r²SCAN+rVV10 run on orthorhombic VCaO₃ (Pnma) finished: unit cell volume (20 atoms) = 209.8 Å³
r²SCAN+rVV10 run on CsAgPuCl5 (C2/c) finished: unit cell volume (Z = 4) = 1037 Å³